crystal; space group; theory; result
Ta2PdSe4S2; C2/m; r2SCAN+rVV10; "elastic constant (C11) 38.0 GPa; elastic constant (C12) 12.6 GPa; elastic constant (C13) 19.5 GPa; elastic constant (C22) 161 GPa; elastic constant (C23) 24.8 GPa; elastic constant (C33) 149 GPa"
zinc aluminum sulfide (Zn2Al2S5); P21; r²SCAN; elastic constant (C46) -0.1 GPa
yttrium indium nitride (Y2InN); P63/mmc; r²SCAN; "elastic constant (C11) 163 GPa; elastic constant (C12) 53.7 GPa; elastic constant (C13) 51.0 GPa; elastic constant (C33) 174 GPa; elastic constant (C44) 54.0 GPa"
SrGa4O7; C2/c; r²SCAN; "elastic constant (C11) 159 GPa; elastic constant (C12) 70.9 GPa; elastic constant (C13) 72.1 GPa; elastic constant (C22) 161 GPa; elastic constant (C23) 63.7 GPa; elastic constant (C33) 186 GPa"
manganese tantalum niobium oxide (MnTaNbO6); P21212; r2SCAN+U; "elastic constant (C11) 267 GPa; elastic constant (C12) 125 GPa; elastic constant (C13) 94.1 GPa; elastic constant (C22) 223 GPa; elastic constant (C23) 112 GPa; elastic constant (C33) 206 GPa"
Rb4Fe2S5; P-1; r2SCAN+rVV10; "elastic constant (C45) 1.6 GPa; elastic constant (C46) -5.1 GPa; elastic constant (C56) -0.1 GPa"
Ag2Mo2O7; P-1; r²SCAN; "elastic constant (C45) 4.4 GPa; elastic constant (C46) 1.7 GPa; elastic constant (C56) 1.6 GPa"
Ag2SiTe3; Cmc21; r2SCAN+rVV10 and r2SCAN; "elastic constant (C11) 65.4 GPa; elastic constant (C12) 39.9 GPa; elastic constant (C13) 33.8 GPa; elastic constant (C22) 68.6 GPa; elastic constant (C23) 34.8 GPa; elastic constant (C33) 80.7 GPa"